DFT results

r2SCAN+D4 predicts that LuSbS3 (P2_1/m) has a calculated band gap of 1.21 eV.
Experimentally, unstrained SnPt (B8_1, P63/mmc) has a band gap of 0 eV (a metal, no gap). HISS gives NiAs-type SnPt (P6_3/mmc) ((0001) plane strained biaxially by +1.5%, remaining dimensions unchanged) a calculated band gap of 0.00 eV.
r2SCAN+U gives MgCoSiO4 (Pnma) a calculated band gap of 3.36 eV.
r²SCAN gives NiCr2V3 (P4/mmm) a calculated band gap of 0.00 eV.